## zeta-Cu$_{10}$Sb$_3$
r²SCAN results
remark: metallic, and in good metals electrons carry most of the heat
ratio of bulk to shear moduli (K/G): 3.18
speed of longitudinal sound waves: 4.26 km/s
transverse elastic wave velocity v$_t$: 2.00 km/s
mean sound speed: 2.25 km/s
Debye temperature (Θ$_D$): 277 K
minimum lattice thermal conductivity: 0.78 W/m·K